Simulation summary

Formula	Symmetry	Functional	Result
As2 Ba1 Co1 Ir1	I-4m2	r²SCAN	electrons per atom (filled shells, As 4s) 1.7; band centre from the Fermi level (filled shells, As 4s) -11.93 eV; electrons per atom (filled shells, As 4p) 3.9; band centre from the Fermi level (filled shells, As 4p) -4.24 eV
Na2 O4 Te1	Pbcn	r²SCAN	electrons per atom (filled shells, Te 5s) 0.7; band centre from the valence band top (filled shells, Te 5s) -9.24 eV; electrons per atom (filled shells, Te 5p) 1.3; band centre from the valence band top (filled shells, Te 5p) -5.04 eV; electrons per atom (filled shells, O 2p) 5.1; band centre from the valence band top (filled shells, O 2p) -2.05 eV
Cs2Li2PaTe4	C2/m	r2SCAN+rVV10	electrons per atom (filled shells, Cs 5p) 6.0; band centre from the valence band top (filled shells, Cs 5p) -9.19 eV; electrons per atom (filled shells, Pa 6d) 2.5; electrons per atom (filled shells, Pa 5f) 1.8; band centre from the valence band top (filled shells, Pa 5f) -0.68 eV; electrons per atom (filled shells, Te 5s) 1.7
Cl4 Cu1 Pd1	C2/m	r2SCAN+U+rVV10	electrons per atom (filled shells, Cu 3d) 9.3; band centre from the valence band top (filled shells, Cu 3d) -4.13 eV; electrons per atom (filled shells, Pd 4d) 8.8; band centre from the valence band top (filled shells, Pd 4d) -1.63 eV; electrons per atom (filled shells, Cl 3p) 5.4; band centre from the valence band top (filled shells, Cl 3p) -3.03 eV